Simulation summary

| crystal | symmetry | theory | unit cell volume [Å³] | number of atoms in the cell | volume per atom [Å³] |
|---|---|---|---|---|---|
| half-Heusler ErAuSn | F-43m | DFT (r2SCAN) | 292.6 | 12 | 24.38 |